First-principles data

Cs2CuRuCl6 (P-3m1) was studied in r²SCAN+rVV10, where its E above hull equals 8 meV/atom, its E_coh per atom equals 3.49 eV atom⁻¹, its DOS(EF) equals 0.18 per eV per atom, its Sommerfeld parameter γ from the bare DOS at EF equals 4.2 mJ/(mol K²) and its mass density equals 4.16 g cm⁻³.
Within r²SCAN, HoPt4In (F-43m) (remark: 4f levels left out) is found to have an E above hull of 84 meV/atom, a DOS(EF) of 0.58 per eV per atom, a Sommerfeld parameter γ from the bare DOS at EF of 8.22 mJ/(mol K²), a mass density of 16.23 g cm⁻³ and a formation energy E_f calculated with spin–orbit coupling (SOC) of -0.852 eV atom⁻¹.
Within r²SCAN, Co7 Ni2 Sc3 (R3̄m, No. 166) is found to have an E above hull of 38 meV/atom, an E_coh per atom of 4.77 eV atom⁻¹, a DOS(EF) of 0.91 per eV per atom, a Sommerfeld parameter γ from the bare DOS at EF of 25.7 mJ/(mol K²) and a mass density of 6.99 g cm⁻³.
Within r²SCAN+rVV10, B2 SnTe is found to have an E above hull of 286 meV/atom, an E_coh per atom of 2.98 eV atom⁻¹, a DOS(EF) of 0.70 per eV per atom, a Sommerfeld parameter γ from the bare DOS at EF of 3.30 mJ/(mol K²), a mass density of 7.14 g cm⁻³ and a formation energy E_f calculated with spin–orbit coupling (SOC) of 0.009 eV atom⁻¹. As measured, SnTe (Fm-3m) has a cohesive energy of 568 kJ/mol (heats of formation). As measured, SnTe (cubic, Fm-3m) has a density of 6.445 g/cm³ (298 K) and a formation enthalpy of -61.1 kJ/mol.
B1 Pt6 Y2 (P3̄m1, No. 164) was studied in r²SCAN, where its E above hull equals 53 meV/atom, its E_coh per atom equals 6.39 eV atom⁻¹, its DOS(EF) equals 0.16 per eV per atom, its Sommerfeld parameter γ from the bare DOS at EF equals 3.42 mJ/(mol K²), its mass density equals 15.25 g cm⁻³ and its formation energy E_f calculated with spin–orbit coupling (SOC) equals -0.951 eV atom⁻¹.
Within r²SCAN, Al1 Ba1 Sr1 (I4mm, No. 107) is found to have an E above hull of 78 meV/atom, an E_coh per atom of 2.58 eV atom⁻¹, a DOS(EF) of 0.68 per eV per atom, a Sommerfeld parameter γ from the bare DOS at EF of 4.77 mJ/(mol K²) and a mass density of 3.30 g cm⁻³.
Cu1 Si1 Zr4 (P4/mcc, No. 124) was studied in r²SCAN, where its E above hull equals 38 meV/atom, its E_coh per atom equals 5.66 eV atom⁻¹, its DOS(EF) equals 1.00 per eV per atom, its Sommerfeld parameter γ from the bare DOS at EF equals 14.16 mJ/(mol K²) and its mass density equals 6.55 g cm⁻³.
Within r²SCAN, Sc5Ga3 (C2/m) is found to have an E above hull of 9 meV/atom, an E_coh per atom of 4.18 eV atom⁻¹, a DOS(EF) of 0.80 per eV per atom, a Sommerfeld parameter γ from the bare DOS at EF of 15.04 mJ/(mol K²) and a mass density of 4.31 g cm⁻³.
Within r²SCAN, Co2ZnIn5 (P42/m) is found to have an E above hull of 0.0 meV/atom, an E_coh per atom of 2.91 eV atom⁻¹, a DOS(EF) of 0.09 per eV per atom, a Sommerfeld parameter γ from the bare DOS at EF of 1.76 mJ/(mol K²) and a mass density of 8.02 g cm⁻³.
Within r²SCAN, Cr3 S1 Se3 (Cm, No. 8) is found to have an E above hull of 3 meV/atom, an E_coh per atom of 3.87 eV atom⁻¹, a DOS(EF) of 0.26 per eV per atom, a Sommerfeld parameter γ from the bare DOS at EF of 4.20 mJ/(mol K²) and a mass density of 5.19 g cm⁻³.
RuRhAl2 (P4/mmm) was studied in r²SCAN, where its E above hull equals 17 meV/atom, its E_coh per atom equals 5.71 eV atom⁻¹, its DOS(EF) equals 0.36 per eV per atom, its Sommerfeld parameter γ from the bare DOS at EF equals 3.40 mJ/(mol K²) and its mass density equals 8.11 g cm⁻³.
Within r²SCAN, Bi1 Sn3 Sr2 Zn4 (P4̄m2, No. 115) is found to have an E above hull of 56 meV/atom, an E_coh per atom of 2.53 eV atom⁻¹, a DOS(EF) of 0.22 per eV per atom, a Sommerfeld parameter γ from the bare DOS at EF of 5.1 mJ/(mol K²), a mass density of 6.59 g cm⁻³ and a formation energy E_f calculated with spin–orbit coupling (SOC) of -0.367 eV atom⁻¹.